Computed values

monoclinic Zn3GeTe2F6 [#5] by DFT-r2SCAN -> elastic constant C46 -0.1 GPa